Computed values

* Ti3Al5 intermetallic [Pmmm, #47]: DFT (r2SCAN) cell volume 126.6 Å³, number of formula units Z 1
* NaLaMgTeO6 [P2_1, #4]: DFT (r2SCAN) cell volume V (Z = 2) 242.8 Å³
* PrTaO4 [P21/c]: DFT (r2SCAN) unit cell volume 322.8 Å³, number of formula units Z 4
* NbW3S2Se6 [P-6m2]: rev-vdW-DF2 cell volume (12 atoms) 242.9 Å³, volume per atom 20.24 Å³
* titanium vanadium carbide Ti3V3C4 [P3m1, #156]: DFT (r2SCAN) cell volume (10 atoms) 113.7 Å³, volume per atom 11.37 Å³
* AuCu2 intermetallic [Fd-3m, #227]: PET-OMAD-S (machine-learned potential) cell volume V (Z = 8) 314.6 Å³
* NiReAsO7 [P-3, #147]: r2SCAN+U+rVV10 unit cell volume (20 atoms) 238.8 Å³, volume per atom 11.94 Å³
* MgZn10In intermetallic [Pmmm, #47]: DFT (r2SCAN) unit cell volume 197.5 Å³, number of formula units Z 1
* Ca2AgAuAs2 [Pmmn]: DFT (r2SCAN) unit cell volume 268.3 Å³, number of formula units Z 2, volume per atom 22.36 Å³
* titanium vanadium nitride Ti15VN16 [Im-3m, #229]: DFT (r2SCAN) volume of the unit cell 604.8 Å³, number of atoms in the cell 64
* sodium zinc indium fluoride Na3Zn4InF12 [R3, #146]: r2SCAN+rVV10 unit cell volume (hexagonal axes, Z = 3) 726.0 Å³, volume per atom 12.10 Å³
* Ta3Sb2 [R-3m]: MACE-MPA-0 (machine-learned potential) unit cell volume (hexagonal axes, Z = 6) 618.7 Å³
* strontium tin selenide Sr2SnSe5 [P2_12_12, #18]: MS2 conventional cell volume (Z = 8) 1746 Å³
* lithium nickel titanium oxide Li2NiTiO4 [Imma, #74]: DFT (PBE) unit-cell volume 286.7 Å³, number of formula units Z 4, volume per atom 8.960 Å³
* chlorogermane [Cmc2_1, #36]: r2SCAN+D3(BJ) conventional cell volume (Z = 4) 317.4 Å³, volume per atom 15.87 Å³
* rubidium chromium chloride RbCrCl3 [C2/m, #12]: r2SCAN+rVV10 cell volume (20 atoms) 511.6 Å³